First-principles data

Within r2SCAN meta-GGA, Sr2Au4In3 (Cmce) is found to have a volume of the conventional unit cell of 870.8 Å³, a number of atoms in the cell of 36 and a volume per atom of 24.19 Å³.